DFT results

We ran PBEsol on LaPb (Pm-3m) (remark: doubtful: the cell is unstable against strain in DFT) and found that its C11 is 0.86 GPa, its C12 is 78.24 GPa and its C44 is -6.35 GPa.
We ran PBE0 on Mn₅Si₃O₁₂ garnet (remark: in the listed cell's axes, as a mean over any domains of the calculated C2/c structure) and found that its C11 is 237 GPa, its C12 is 107 GPa, its C13 is 107 GPa, its C33 is 237 GPa, its C44 is 58.0 GPa and its C66 is 58.0 GPa.
We ran MACE-MPA-0 (machine-learned potential) on SrCrF₆ (#166) and found that its C11 is 66.69 GPa, its C12 is 56.38 GPa, its C13 is 32.49 GPa, its C33 is 97.40 GPa and its C44 is 18.60 GPa.